Calculated properties

formula; symmetry; case; theory; remark; result
monoclinic Sr₂Cu₂Ga₃; #12; -; r2SCAN; -; "hyperbolic bandwidth 0.00 eV; average imaginary part of the interband relative permittivity (800–2500 nm) 31"
SrScPuO6; P-31c; -; r2SCAN+U; -; "unsigned quadrupole coupling constant (QCC) of Sc 10.1 MHz; highest nuclear quadrupole resonance frequency of scandium 2.17 MHz; main component Vzz of the EFG tensor at O 4.86 ×10²¹ V/m²; electric field gradient asymmetry η at the oxygen nucleus 0.09; unsigned quadrupole coupling constant (QCC) of O 3.01 MHz; highest nuclear quadrupole resonance frequency of oxygen 0.901 MHz"
monoclinic CsCaAsO₄; #11; -; r2SCAN; -; "energy above the convex hull 1 meV atom⁻¹; atomisation energy per atom 4.68 eV per atom; D_calc 3.98 g cm⁻³"
cubic AgI (110) deposited on orthorhombic Sb₂Se₃ (100); -; -; r2SCAN+rVV10; -; "work of interfacial separation 0.184 J/m^2; d_min (film–substrate) 2.71 angstrom; interface dipole 0.657 eV"
monoclinic Ti₆VMn₂; #12; -; r2SCAN; -; "Fermi-level DOS projected onto Ti 3d orbitals (per eV per Ti atom) 1.01; Fermi-level DOS projected onto V 3d orbitals (per eV per V atom) 0.47; Fermi-level DOS projected onto Mn 3d orbitals (per eV per Mn atom) 0.58"
hexagonal Mg₁₄ZnSb; #187; -; r2SCAN; -; "hyperbolic bandwidth 0.00 eV; average imaginary part of the interband relative permittivity (800–2500 nm) 87"
cubic LaPtSb; #216; -; r2SCAN+rVV10 shifted to the HSE06 gap; -; "α_direct at λ = 589 nm 35 per μm; limiting efficiency of a 0.5-micrometre-thick solar cell based on the direct absorption spectrum 26.9 %"
monoclinic Ca₂HfNbN₄; #10; -; r2SCAN; -; "stiffness matrix element C11 411 GPa; stiffness matrix element C12 93.7 GPa; stiffness matrix element C13 87.4 GPa; stiffness matrix element C22 404 GPa; stiffness matrix element C23 90.0 GPa; stiffness matrix element C33 381 GPa"
polar orthorhombic hafnia; -; vacancy-mediated Mg diffusion on the Hf sublattice, charge state -6; r2SCAN; The guest and the vacancy have formal charges of one sign, so they may repel, and be kept together only by the definition; "migration energy along [0 0 1] 2.38 eV; upper limit of the migration energy within the (0 1 0) plane 2.42 eV; upper bound on the 3D migration barrier 3.56 eV"
tetragonal Ti₂MnFeRuCu; #129; -; r2SCAN; -; "D_calc 7.45 g cm⁻³; energy relative to competing phases 61 meV atom⁻¹; atomisation energy per atom 4.91 eV per atom; density of states at the Fermi level 0.70 per eV per atom"
orthorhombic ZrWMo(101) surface; #74; -; r2SCAN; -; E_surf 3.1 J/m^2
orthorhombic Fe₂Ni₅Ir; #55; -; r2SCAN; -; "Fe 3d electron count per atom (filled states) 6.5; occupied Fe 3d band centre relative to EF -3.73 eV; Ni 3d electron count per atom (filled states) 8.8; occupied Ni 3d band centre relative to EF -2.41 eV; Ir 5d electron count per atom (filled states) 8.2; occupied Ir 5d band centre relative to EF -3.38 eV"
tetragonal Ba₃SiS₅; #140; holes; r2SCAN with spin–orbit coupling; -; "peak thermoelectric power factor per relaxation time at room temperature 9.9 ×10¹⁰ W/(m K² s); peak thermoelectric power factor per relaxation time at 600 K 23 ×10¹⁰ W/(m K² s); peak thermoelectric power factor per relaxation time at 900 K 29 ×10¹⁰ W/(m K² s)"
tetragonal Sr₅Ca₄; #139; -; r2SCAN; -; "magnetic polarization J 0.022 T; P(EF) -12 %"
P42/mnm SnO2(100) on R-3 CaSnO3(10-14), fit 2; -; -; r2SCAN+rVV10 with HSE06 band edges; -; "valence band offset of SnO₂ with respect to CaSnO₃ -0.288 eV; conduction band offset of SnO₂ with respect to CaSnO₃ -2.24 eV"
rhombohedral Hg₂Zn₃Se₄Te; #160; at p = 6 GPa; r2SCAN; -; (V − V0)/V0 -8.602 %